Simulation summary

1. Fe$_{2}$Ge$_{3}$Mn in Cmmm: PBEsol (remark: other calculations of this phase find no net moment) magnetic moment 4.58 μB/formula unit
2. TiV5Ag8 in Amm2: r²SCAN (remark: doubtful; another spin order may be lower) magnetic moment 8.12 μB/formula unit
3. BLiO$_{6}$Si$_{2}$ in C2: r²SCAN magnetic moment 0.00 μB/formula unit
4. O$_{3}$PPu$_{3}$ in R-3: r²SCAN magnetic moment 15.00 μB/formula unit
5. Ti2NiAl3 in P63/mmc: PBEsol (remark: doubtful) magnetic moment 1.27 μB/formula unit
6. BaO$_{9}$Si$_{3}$Zr in P-6c2: r²SCAN magnetic moment 0.00 μB/formula unit
7. Li$_{3}$O$_{3}$Ru in P1: r²SCAN magnetic moment 0.00 μB/formula unit
8. Cd$_{2}$GaLi$_{2}$Mg in Pmma: PBEsol magnetic moment 0.00 μB/formula unit
9. Ba$_{3}$O$_{3}$Sr in P2$_{1}$/m: r²SCAN (remark: the magnetic order is undecided) magnetic moment 0.29 μB/formula unit
10. CuInBr4 in I-4: PBE magnetic moment 0.00 μB/formula unit
11. Ba2As in I-42d: r²SCAN+rVV10 magnetic moment 0.00 μB/formula unit
12. BeCa$_{6}$La$_{14}$O$_{42}$Sn$_{7}$ in R3: HSE06 magnetic moment 0.00 μB/formula unit
13. Br$_{2}$CsH in C2/m: r²SCAN magnetic moment 0.00 μB/formula unit
14. CaO$_{6}$Ru$_{2}$Sr in I-42m: LDA (remark: another spin order may be lower) magnetic moment 2.88 μB/formula unit
15. TlPbErO<sub>3</sub> in Pnma, orthorhombic: r²SCAN (remark: 4f moments left out) magnetic moment 0.00 μB/formula unit
16. F$_{5}$KMnPd in Imma: r²SCAN magnetic moment 0.00 μB/formula unit